* Ni3Pd3FeCo (P4mm): PET-OMat-S (machine-learned potential) volume of the unit cell (Z = 1) 102.0 Å³
* Ga17Nb36C18As (P-6m2): DFT (PBEsol) cell volume V 1020 Å³, number of formula units Z 1
* delafossite AlCuO2 (R-3m): MACE-MPA-0 (machine-learned potential) unit-cell volume (hexagonal axes) 123.8 Å³, number of formula units Z 3
* AlZnAu2Cu (P21/m): DFT (r2SCAN) cell volume V (10 atoms) 151.7 Å³